{"compound": "Sr₂SeH₂", "space_group": "I4/mmm", "method": "DFT (PBEsol)", "conventional cell volume [Å³]": 194.9, "number of atoms in the cell": 10}
{"compound": "Mg₄CdO₅", "space_group": "I4̄m2", "method": "PET-OMat-S (machine-learned potential)", "cell volume [Å³]": 262.6, "number of formula units Z": 2}
{"compound": "Li2In3", "space_group": "P4/mbm", "method": "DFT (r2SCAN)", "unit cell volume (Z = 2) [Å³]": 212.5}
{"compound": "Fe₂OF₄·2H₂O", "space_group": "Cmce", "method": "r2SCAN+U", "cell volume [Å³]": 508.6, "number of atoms in the cell": 52}
{"compound": "CsTi9AlSn2Bi4", "space_group": "P-6m2", "method": "r2SCAN+rVV10", "unit-cell volume (Z = 1) [Å³]": 409.0}
{"compound": "SnNb₂O₆", "space_group": "P3̄m1", "method": "PET-MAD-S 1.6 (machine-learned potential)", "conventional cell volume (Z = 1) [Å³]": 102.5}
{"compound": "GaInAs₂", "space_group": "P3m1", "method": "PBEsol+D3(BJ)", "unit cell volume [Å³]": 99.14, "number of formula units Z": 1}
{"compound": "V₂Nb₄C₃", "space_group": "P31m", "method": "DFT (r2SCAN)", "unit-cell volume [Å³]": 117.6, "number of formula units Z": 1}
{"compound": "Al₂Cu₅", "space_group": "R3̄m", "method": "MACE-MPA-0 (machine-learned potential)", "unit cell volume (hexagonal axes, 21 atoms) [Å³]": 270.5}
{"compound": "orthorhombic PbCsCl₃", "space_group": "Pnma", "method": "DFT (r2SCAN)", "conventional cell volume [Å³]": 711.4, "number of formula units Z": 4}
{"compound": "InCuI₄", "space_group": "R3̄m", "method": "DFT (PBEsol)", "volume of the unit cell (hexagonal axes, 18 atoms) [Å³]": 600.6}
{"compound": "IrCaNaH₆", "space_group": "P4/nmm", "method": "MACE-MPA-0 (machine-learned potential)", "unit cell volume [Å³]": 192.8, "number of formula units Z": 2, "volume per atom [Å³]": 10.71}
{"compound": "Hf3SnS5Se3", "space_group": "P3m1", "method": "rev-vdW-DF2", "volume of the conventional unit cell (Z = 1) [Å³]": 281.6}
{"compound": "RhSb₇Te₁₆F₄₈", "space_group": "P1", "method": "r2SCAN+rVV10", "volume of the unit cell (Z = 1) [Å³]": 1287, "volume per atom [Å³]": 17.87}
{"compound": "Ba4Ru4AsP3", "space_group": "I4mm", "method": "hybrid DFT (HSE06)", "cell volume V [Å³]": 661.7, "number of formula units Z": 2, "volume per atom [Å³]": 27.57}
{"compound": "Pb2ThSi2O8", "space_group": "P3", "method": "DFT (r2SCAN)", "conventional cell volume [Å³]": 595.5, "number of formula units Z": 3, "volume per atom [Å³]": 15.27}
{"compound": "CrRb₃I₅Cl", "space_group": "Amm2", "method": "r2SCAN+rVV10", "cell volume V (Z = 2) [Å³]": 884.4, "volume per atom [Å³]": 44.22}
{"compound": "BiTlLiK", "space_group": "R3m", "method": "r2SCAN+rVV10", "conventional cell volume (hexagonal axes) [Å³]": 392.0, "number of atoms in the cell": 12}
{"compound": "Rb₂SrSe₂O₆", "space_group": "R3̄m", "method": "DFT (r2SCAN)", "unit-cell volume (hexagonal axes, Z = 3) [Å³]": 622.4}
{"compound": "Tl2O", "space_group": "R-3m", "method": "DFT (r2SCAN)", "conventional cell volume (hexagonal axes) [Å³]": 428.8, "number of formula units Z": 6}
{"compound": "AgBa₄LiNa₂Te₄F₄", "space_group": "P4̄m2", "method": "r2SCAN+rVV10", "unit cell volume (16 atoms) [Å³]": 396.8}
{"compound": "InSiS₃", "space_group": "P1", "method": "DFT (r2SCAN)", "cell volume V [Å³]": 244.1, "number of formula units Z": 2}
{"compound": "Bi2S3", "space_group": "R-3c", "method": "DFT (r2SCAN)", "volume of the conventional unit cell (hexagonal axes, 30 atoms) [Å³]": 834.6, "volume per atom [Å³]": 27.82}
{"compound": "HgCsF", "space_group": "P4/nmm", "method": "PBEsol+D3", "cell volume V (Z = 2) [Å³]": 150.7}
{"compound": "Rh2CoNiAl4", "space_group": "R-3m", "method": "hybrid DFT (HSE06)", "unit cell volume (hexagonal axes, 24 atoms) [Å³]": 297.1}
{"compound": "AlMgSc", "space_group": "Imma", "method": "OFR2", "volume of the conventional unit cell (Z = 4) [Å³]": 239.6}
{"compound": "MoVW₂ScHf", "space_group": "Cm", "method": "PET-MAD-S 1.6 (machine-learned potential)", "conventional cell volume (12 atoms) [Å³]": 212.9}
{"compound": "PdNiInSn", "space_group": "F-43m", "method": "SevenNet-0 (machine-learned potential)", "unit cell volume (16 atoms) [Å³]": 276.5}
{"compound": "SnZnPbSe₄", "space_group": "I4̄", "method": "DFT (r2SCAN)", "unit cell volume [Å³]": 440.9, "number of formula units Z": 2, "volume per atom [Å³]": 31.49}
{"compound": "Ni₂YB₂C", "space_group": "I4/mmm", "method": "DFT (PBE)", "conventional cell volume [Å³]": 130.8, "number of formula units Z": 2}
{"compound": "Ba4CuZn", "space_group": "P4/mmm", "method": "DFT (PBEsol)", "conventional cell volume [Å³]": 231.0, "number of atoms in the cell": 6}
{"compound": "CsY2TlS4", "space_group": "P-6m2", "method": "PET-MAD-S 1.6 (machine-learned potential)", "volume of the conventional unit cell (Z = 1) [Å³]": 221.4}